First-principles data

ordered Hf<sub>0.5</sub>Zr<sub>0.5</sub>O<sub>2</sub> (space group Pc, no. 7), W substitutional on Hf, ordered arrangement of the alloy atoms | hybrid DFT (HSE06) | metastable E(-/2-) - E<sub>VBM</sub>: 5.04 eV | metastable E<sub>CBM</sub> - E(-/2-): 0.54 eV
C<sub>20</sub>H<sub>16</sub>Br<sub>2</sub> (space group P-1, no. 2) | r2SCAN+rVV10 | m* of holes at 9° from the a-axis: 3.4 m₀ | effective hole mass along a direction tilted 20° from the normal to the a–b plane: 6.2 m₀ | hole effective mass at 12° from the normal to the ac plane: 16 m₀